Calculated properties

Within r2SCANh, NaAlSiO4 (space group C2) (remark: doubtful: it includes the strain energy of another functional's geometry) is found to have an energy difference ΔE with respect to the I-4 arrangement having 100% dissimilar-atom pairs of 41.11 meV/atom.